DFT results

Formula  Space group  Functional  Result
Al1 As1 Be2 Ga1 Sb1 Te2  P2_1  r²SCAN+rVV10  modulus of elasticity in shear 40 GPa; elastic modulus 99 GPa
Ga3 Pr1 Zn1  I4mm  r2SCAN  modulus of elasticity in shear 35 GPa; elastic modulus 92 GPa
Pd2 W1  I4/mmm  r2SCAN  modulus of elasticity in shear 95.7 GPa; elastic modulus 252 GPa; negative ratio of transverse to axial strain 0.32; crystal density 14.6 g/cm³; bulk modulus (K) 227 GPa; universal anisotropy index A^U 0.87
zircon-type scandium arsenate  -  r2SCAN  modulus of elasticity in shear 77 GPa; elastic modulus 199 GPa